DFT results

Crystal  Space group  Theory  Result
ordered MoSSe₀.₇₅Te₀.₂₅  Pm  PET-OMAD-S+D3(BJ) (machine-learned potential)  cell volume V 215.6 Å³; number of atoms in the cell 12
PbS  Cmcm  LDA  unit cell volume (8 atoms) 193.0 Å³
Cu₉K₂S₆  Pm  r2SCAN  unit cell volume (Z = 1) 321.6 Å³
FeMo₄Ta₅  R3̄m  r2SCAN  cell volume V (hexagonal axes) 486.0 Å³; number of formula units Z 3
ZrScGe₂  P2/c  r²SCAN+rVV10  unit cell volume 300.3 Å³; number of formula units Z 4; volume per atom 18.77 Å³
TlLa2NbMo2O12  P4/nbm  r2SCAN  unit cell volume 537.8 Å³; number of atoms in the cell 36
SnTe2  Fd-3m  MACE-MPA-0 (machine-learned potential)  unit cell volume 1630 Å³; number of formula units Z 16
AgHSe  Aem2  LDA  cell volume (Z = 4) 216.1 Å³; volume per atom 18.01 Å³
BiK₃Te₃  P2₁3  r²SCAN+rVV10  cell volume V (28 atoms) 1084 Å³
Sr2Mn2OTe2F2  I4/mmm  HISS  volume of the conventional unit cell (Z = 2) 367.4 Å³
In₃P₂As  Imm2  PET-OMat-S+D3(BJ) (machine-learned potential)  unit cell volume (12 atoms) 318.3 Å³
ZnPbTe₂  R3m  PBEsol  unit cell volume (hexagonal axes, 12 atoms) 424.8 Å³; volume per atom 35.40 Å³